Calculated properties

| formula | symmetry | method | remark | result |
|---|---|---|---|---|
| ScInF₆ | R3̄, No. 148 | GGA-PBEsol | doubtful | cell volume V (hexagonal axes, Z = 3) 388.4 Å³; volume per atom 16.18 Å³ |
| NbNF2 | I4cm | r²SCAN | - | cell volume V (16 atoms) 269.6 Å³ |
| Ba₂CuSi₃ | Fmmm, No. 69 | r²SCAN+rVV10 | - | cell volume V 1198 Å³; number of atoms in the cell 48; volume per atom 24.95 Å³ |
| Ag3CuAl2 | P4mm | PET-OMAD-S (machine-learned potential) | - | cell volume V (6 atoms) 91.45 Å³ |
| Lu₂O₂S | P3̄m1, No. 164 | HSE | - | cell volume V (Z = 1) 77.45 Å³ |
| Ni₂Ir₃Cu₅ | P4̄, No. 81 | GGA-PBE | - | cell volume V (Z = 2) 252.6 Å³ |
| Nb₄TaTi₃Si₄ | C2/m, No. 12 | r²SCAN+SOC | - | cell volume V 382.9 Å³; number of formula units Z 2; volume per atom 15.95 Å³ |
| Sr₂RhSi₃ | P6/mmm, No. 191 | r²SCAN | - | cell volume V (12 atoms) 274.7 Å³ |
| BaNi3As2 | C2/m | r²SCAN | - | cell volume V 431.3 Å³; number of atoms in the cell 24; volume per atom 17.97 Å³ |
| Ti₁₆Ge₅N₁₂ | P6̄m2, No. 187 | GGA-PBEsol | - | cell volume V 366.3 Å³; number of formula units Z 1 |
| SrCoO₆I | P312, No. 149 | BLYP | - | cell volume V 132.0 Å³; number of atoms in the cell 9 |
| rhombohedral Sb2Te3 | R-3m | r²SCAN+rVV10 | - | cell volume V (hexagonal axes, Z = 3) 495.0 Å³; volume per atom 33.00 Å³ |
| TaCo2Al5 | I4/mmm | GGA-PBEsol | - | cell volume V 215.4 Å³; number of atoms in the cell 16 |
| A15 Ti₃Hg | Pm3̄n, No. 223 | r²SCAN | - | cell volume V (8 atoms) 138.1 Å³ |
| LiGa3As2Te2 | P-4m2 | r²SCAN+rVV10 | - | cell volume V (Z = 1) 204.7 Å³; volume per atom 25.59 Å³ |
| BaSn2P2 | R-3m | r²SCAN+rVV10 | - | cell volume V (hexagonal axes, 15 atoms) 410.4 Å³ |
| YScAu₂Ge₂ | P3m1, No. 156 | r²SCAN | - | cell volume V (6 atoms) 118.6 Å³; volume per atom 19.77 Å³ |
| HgGeO₃ | R3̄c, No. 167 | r²SCAN | - | cell volume V (hexagonal axes) 322.1 Å³; number of formula units Z 6; volume per atom 10.74 Å³ |
| VRh2Cu | P4/mmm | r²SCAN | - | cell volume V (4 atoms) 52.28 Å³; volume per atom 13.07 Å³ |
| Ga₃AlAs₃Sb | Cm, No. 8 | PET-OMAD-S (machine-learned potential) | - | cell volume V 386.5 Å³; number of formula units Z 2 |
| V3ZnC2 | P63/mmc | HSE | - | cell volume V 129.0 Å³; number of atoms in the cell 12 |
| Tb2Ni6Al9Sn | P6/mmm | r²SCAN | - | cell volume V 276.3 Å³; number of formula units Z 1; volume per atom 15.35 Å³ |
| Ag16Cd7PdGe8S32 | P1 | r²SCANh | - | cell volume V 1461 Å³; number of formula units Z 1 |
| FeCoNi | Pnma, No. 62 | PET-OMat-S (machine-learned potential) | - | cell volume V 128.2 Å³; number of formula units Z 4 |